r2SCAN+U gives MgCoF4 (space group I41md) (at 600 K) a heat-carrier mean free path (median) of 9.2 nm, a median vg of heat-carrying phonons of 3.2 km s⁻¹ and a median heat-carrier lifetime of 2.5 ps. PBEsol+DMFT gives RuAl3 (space group Cmcm) (on the lattice of NiAl3) a maximum long-time d-shell magnetic moment in the paramagnetic phase of 0.060 μ_B, a largest unscreened (instantaneous) d-shell local moment of 1.321 μ_B and a m*/m_band of 1.065. SG4 predicts that substitutional copper on the silver site in Ti2Ag (space group I4/mmm) (substituted fraction x = 1/9) has a near-Fermi-level density of states (DOS, window half-width ≈ 0.4 eV) of 0.816 states/eV per atom. r2SCAN+rVV10 predicts that SrAu2BiSb (space group P21/m) has an EFG tensor eigenvalue Vzz for Sr of 0.51 ×10²¹ V/m², a (Vxx − Vyy)/Vzz at the Sr site of 0.43, a size of the Sr NMR quadrupolar coupling CQ of 3.74 MHz, a maximum strontium nuclear quadrupole resonance (NQR) frequency of 0.614 MHz, an EFG tensor eigenvalue Vzz for Bi of -40.6 ×10²¹ V/m² and a (Vxx − Vyy)/Vzz at the Bi site of 0.22. r²SCAN gives Y4PtCu3 (space group Pmm2) a calculated electronic band gap of 0.0 eV. r²SCAN gives Ag6OsF12 (space group R-3) a distance to the convex hull of 28 meV per atom, a cohesion energy of 3.34 eV/atom, a calculated density of 5.98 g cm⁻³ and a formation energy per atom including spin-orbit coupling of -1.456 eV/atom. r²SCAN gives Rh2Be7 (space group Cmcm) a volume of 9 A^3/atom. r²SCAN predicts that La4MnOS6 (space group P6_3mc) has an electron density-of-states effective mass of 4.2 mₑ, a 300 K effective density of conduction-band states NC of 2.2e+20 per cm³, a separation between the lowest conduction band and the next one of the same spin of 0.00 eV, an effective hole mass of 1.7 mₑ, a valence band DOS mass of 2.9 mₑ and a VB effective density of states at 300 K of 1.3e+20 per cm³.